Simulation summary

compound & space group & system & functional & remark & result \\
\hline
orthorhombic TaCo$_2$B$_4$ & Immm & - & r2SCAN & - & rms displacement at 298 K (Ta, a) 0.040 Å; rms displacement at 298 K (Ta, b) 0.040 Å; rms displacement at 298 K (Ta, c) 0.043 Å; rms displacement at 298 K (Co, a) 0.059 Å; rms displacement at 298 K (Co, b) 0.055 Å; rms displacement at 298 K (Co, c) 0.047 Å \\
orthorhombic CuInSSe & I2$_1$2$_1$2$_1$ & ε_[001] = -1.5%, uniaxial & CHGNet 0.3.0 (machine-learned potential) & without LO-TO splitting & top optical phonon 227 cm-1 \\